{"compound": "MgScZn2", "space_group": "P63/mmc", "method": "r²SCAN", "plasma frequency [eV]": 3.62, "rms Fermi velocity [×10⁵ m/s]": 5.19, "resistivity times mean free path [×10⁻¹⁶ Ω m²]": 21.1, "lowest plasma frequency [eV]": 2.99, "highest plasma frequency [eV]": 4.64, "resistivity times mean free path along best axis [×10⁻¹⁶ Ω m²]": 14.1}